{"compound": "FeLiNiPt", "space_group": "#47", "method": "PBE", "unit cell volume [Å³]": 50.30, "number of formula units Z": 1}